Simulation summary

We ran r2SCAN on Y2NbRh3 in R-3m and found that its energy above the hull (EAH) is 0.0 meV per atom, its cohesive energy E_c is 5.92 eV/atom, its electronic DOS g(E_F) is 0.47 per eV per atom, its unrenormalized Sommerfeld coefficient γ_0 is 6.66 mJ/(mol K²) and its D_calc is 8.59 g cm⁻³. We ran r2SCAN on Ag5SeF4 in I4/m, tetragonal and found that its energy above the hull (EAH) is 17 meV per atom, its cohesive energy E_c is 3.01 eV/atom, its electronic DOS g(E_F) is 0.47 per eV per atom, its unrenormalized Sommerfeld coefficient γ_0 is 11.2 mJ/(mol K²) and its D_calc is 7.31 g cm⁻³.